Calculations on hexagonal InGaO3 (space group P63/mmc) (on the r2SCAN structure) with B3LYP yield a computed smallest valence-to-conduction band separation at the same k-point of 3.81 eV. In the lab, InGaO3 (β-Ga2O3 type, C2/m) shows a band gap of 3.3 eV (approximate).
With HSE06, we obtain for CsKMgCl4 (space group P2_1/m, #11) a computed smallest valence-to-conduction band separation at the same k-point of 6.42 eV and a computed band gap with SOC of 6.38 eV.
Calculations on ordered RbSr0.5Ca0.5Cl3 (space group P2_1/c, #14) with HSE06 yield a computed smallest valence-to-conduction band separation at the same k-point of 6.90 eV and a computed band gap with SOC of 6.87 eV.
Calculations on KTi(CO3)(PO4) (space group P2_1, #4) with HSE06 yield a computed smallest valence-to-conduction band separation at the same k-point of 4.70 eV and a computed band gap with SOC of 4.65 eV.
Calculations on Ge2V3O8 (space group Cmce, #64) with HSE06 yield a computed smallest valence-to-conduction band separation at the same k-point of 1.64 eV and a mass per unit volume of 5.05 g/cc.
With r2SCAN+rVV10, we obtain for C5H7Cl2NO2 (space group P2_1/c, #14) a computed smallest valence-to-conduction band separation at the same k-point of 3.28 eV.
Calculations on monoclinic As2Se3 (space group P21/c) with HSE06 yield a computed smallest valence-to-conduction band separation at the same k-point of 2.25 eV. In experiments on As2Se3 (phase not stated), the smallest direct gap is 2.2 eV (single crystal, optical absorption and photoconduction).
With HSE06, we obtain for LaGaSe2 (space group P2_1/m, #11) a computed smallest valence-to-conduction band separation at the same k-point of 1.27 eV and a computed band gap with SOC of 0.39 eV.
With GW (G0W0@HSE06), we obtain for antifluorite Mg2Sn (space group Fm-3m, #225) a computed smallest valence-to-conduction band separation at the same k-point of 2.11 eV, a Z_VBM of 0.77 and a quasiparticle weight at the conduction band minimum of 0.77. In experiments on it, the smallest direct gap is 1.2 eV.
Calculations on Y3AlSe6 (space group Cmc2_1, #36) with HSE06 yield a computed smallest valence-to-conduction band separation at the same k-point of 2.62 eV.
With HSE06, we obtain for BeThO3 (space group Pm-3m, #221) a computed smallest valence-to-conduction band separation at the same k-point of 4.04 eV, a computed band gap with SOC of 3.87 eV, a mass per unit volume of 10.08 g/cc and a decomposition energy (negative if stable) of 406 meV per atom.
Calculations on Li3Y3TiS8 (space group R-3m, #166) with HSE06 yield a computed smallest valence-to-conduction band separation at the same k-point of 2.14 eV and a computed band gap with SOC of 2.11 eV.
With HSE06, we obtain for RbAgScCl6 (space group C2) a computed smallest valence-to-conduction band separation at the same k-point of 1.82 eV.
Calculations on B2 CsCl (on the r2SCAN+rVV10 structure) with CAM-B3LYP yield a computed smallest valence-to-conduction band separation at the same k-point of 9.71 eV. In the lab, it shows a band gap of 8.3 eV (CsCl type, mostly low-temperature values).
Calculations on Sr2TaMoO6 (space group P21/c) with HSE06 yield a computed smallest valence-to-conduction band separation at the same k-point of 2.28 eV.
Calculations on TlIrF6 (space group R-3m, #166) with HSE06 yield a computed smallest valence-to-conduction band separation at the same k-point of 1.66 eV.